We ran r2SCAN+rVV10 on lead pyrovanadate (P1̄, triclinic) and found that its magnetic moment is 0.00 μB/formula unit.
When K₂Ag₈MnAl₅F₂₈ (P4/m, tetragonal) is calculated with r2SCAN+rVV10 (remark: the magnetic order is undecided), the net magnetic moment per formula unit is 4.00 μB.
We ran r2SCAN+U on Rb₄Mn₃F₁₁ (Cmmm, orthorhombic) and found that its magnetic moment is 0.00 μB/formula unit.
When RbGdTe₂ (R3̄m, rhombohedral) is calculated with r2SCAN (remark: other calculations of this phase find no net moment), the total magnetic moment is 7.0 μB per formula unit.
We ran r2SCAN on bismuth niobate (Pnna, orthorhombic) and found that its total magnetic moment is 0.00 μB per formula unit.
We ran HSE06 on MnHg₂S₃ (I4̄m2, tetragonal) and found that its total spin moment is 0.00 μB per formula unit.
When copper sulfate (C2/c, monoclinic) is calculated with r2SCAN (remark: other calculations of this phase find no net moment), the total spin moment is 1.00 μB per formula unit.
When LiBiTe₂ (R3̄m, rhombohedral) is calculated with r2SCAN, the magnetic moment is 0.00 μB per formula unit.
We ran r2SCAN on CaYInTe₃ (P3m1, trigonal) and found that its magnetic moment is 0.00 μB/formula unit.
We ran PBE on cobalt monogermanide (R3̄m, rhombohedral) and found that its total spin moment per formula unit is 0.27 μB.
We ran PBEsol on stannite copper manganese tin sulfide (remark: other calculations of this phase find no net moment) and found that its total spin moment is 4.80 μB per formula unit.
When Nb₂Mn (I4/mcm, tetragonal) is calculated with r2SCAN, the total spin moment is 1.46 μB/formula unit.
We ran r2SCAN on gadolinium aluminate (Imma, orthorhombic) and found that its magnetic moment is 0.00 μB/formula unit.
When NaZn₄P₃ (R3̄m, rhombohedral) is calculated with rev-vdW-DF2, the total spin moment per formula unit is 0.00 μB.
When Fe₃SnGe₂ (P6/mmm, hexagonal) is calculated with r2SCAN, the net moment per formula unit is 0.00 μB.
We ran r2SCAN on Li₂RaBaH₆ (P4/mmm, tetragonal) and found that its magnetic moment is 0.00 μB per formula unit.
When AgMo6Se8 (R-3) is calculated with r2SCAN, the net moment per formula unit is 0.00 μB.
When Li₄NiV₃(PO₄)₄ (Pm, monoclinic) is calculated with r2SCAN+U, the magnetic moment per formula unit is 1.00 μB.
We ran LDA on Ge₂V₂Te₅ (P3̄m1, trigonal) (remark: another spin order may be lower) and found that its total magnetic moment is 4.09 μB/formula unit.
When V2Ru4ZnSn (P4/mmm) is calculated with HSE06, the total spin moment per formula unit is 0.00 μB.
When V2Sb (I4/mmm) is calculated with r2SCAN (remark: the magnetic order is undecided), the total magnetic moment is 0.00 μB/formula unit.
We ran r2SCAN on CuRuO₃ (C2, monoclinic) and found that its net moment is 0.00 μB per formula unit.
When Pr₂CdTiO₆ (Fm3̄m, cubic) is calculated with HSE06 (remark: another spin order may be lower), the magnetic moment is 4.0 μB/formula unit.
We ran r2SCAN on LiMn₂Rh₃ (P4/mmm, tetragonal) (remark: another spin order may be lower) and found that its net magnetic moment is 7.72 μB/formula unit.
When Ca₂MgCoRh (C2/c, monoclinic) is calculated with HSE06 (remark: another spin order may be lower), the total magnetic moment per formula unit is 1.92 μB.
We ran r2SCAN on Ti₂N₂Se (P3̄m1, trigonal) and found that its net moment is 0.00 μB per formula unit.
We ran r2SCAN on Ac₂O₂Te (I4/mmm, tetragonal) and found that its magnetic moment is 0.00 μB per formula unit.
We ran r2SCAN on Li2MnInO4 (P4/mmm) and found that its total spin moment is 0.00 μB per formula unit.
When Y₅Co₂Te₂ (Cmcm, orthorhombic) is calculated with r2SCAN, the total spin moment is 0.23 μB per formula unit.
When MnRh₂Ga (Fm3̄m, cubic) is calculated with r2SCAN (remark: other calculations of this phase find no net moment), the magnetic moment is 4.36 μB/formula unit.
We ran PBEsol on InMnO3 (P63/mmc) (remark: not the ground state) and found that its net magnetic moment is 3.70 μB per formula unit.
We ran r2SCAN on alpha-silicon nitride and found that its magnetic moment per formula unit is 0.00 μB.